Simulation summary

With r²SCAN, we obtain for FeLa3MnS7 (space group No. 173) a vib. entropy (50 K) of 41 J/(mol K), a vib. entropy (100 K) of 128 J/(mol K), a vib. entropy (200 K) of 281 J/(mol K), a vib. entropy (298 K) of 388 J/(mol K), a vib. entropy (600 K) of 588 J/(mol K) and a vib. entropy (1000 K) of 739 J/(mol K). With PBEsol+DMFT, we obtain for CNbTi (space group No. 166) a Sommerfeld constant of 4.704 mJ/(mol K²). With r²SCAN, we obtain for P4Rh2Sr (space group No. 139) an E_above_hull of 67 meV per atom, a crystal binding energy relative to isolated atoms of 4.61 eV/atom, a density of states at the Fermi level of 0.36 per eV per atom, an unenhanced Sommerfeld coefficient γ of 6.02 mJ/(mol K²) and a density of 5.39 g cm⁻³. With r²SCAN, we obtain for Pt2ScSrTi (space group No. 119) an E_above_hull of 55 meV per atom, a crystal binding energy relative to isolated atoms of 5.30 eV/atom, a density of states at the Fermi level of 0.68 per eV per atom, an unenhanced Sommerfeld coefficient γ of 8.00 mJ/(mol K²), a density of 8.57 g cm⁻³ and an energy of formation including the spin-orbit interaction of -0.924 eV/atom. Calculations on ZnInMoF6 (space group P312) with r²SCAN+U yield a vib. entropy (50 K) of 43.2 J/(mol K), a vib. entropy (100 K) of 102.6 J/(mol K), a vib. entropy (200 K) of 202.5 J/(mol K), a vib. entropy (298 K) of 276.3 J/(mol K), a vib. entropy (600 K) of 422.1 J/(mol K) and a vib. entropy (1000 K) of 534.6 J/(mol K). Calculations on a-Ge21Sb25Se54 (at.%) with r²SCAN+rVV10 (remark: a learned potential made the glass) yield a phonon entropy Sph (T = 300 K) of 5.14 k_B per atom and a ZPVE of 24.3 meV per atom. With r²SCAN, we obtain for Fe3Al (space group I4/mmm) an E_above_hull of 30 meV per atom, a crystal binding energy relative to isolated atoms of 4.55 eV/atom, a density of states at the Fermi level of 0.51 per eV per atom, an unenhanced Sommerfeld coefficient γ of 4.84 mJ/(mol K²) and a density of 6.64 g cm⁻³. As measured, Fe3Al (DO3, Fm-3m) has a density of 6.72 g/cm³ (listed for Cr-containing Fe3Al (about 5% Cr, minor Mo, Nb, Zr, B)). Calculations on Ca2LaMg5 (space group I4/mmm) with r²SCAN yield an E_above_hull of 51 meV per atom, a crystal binding energy relative to isolated atoms of 2.16 eV/atom, a density of states at the Fermi level of 0.58 per eV per atom, an unenhanced Sommerfeld coefficient γ of 10.96 mJ/(mol K²) and a density of 2.45 g cm⁻³.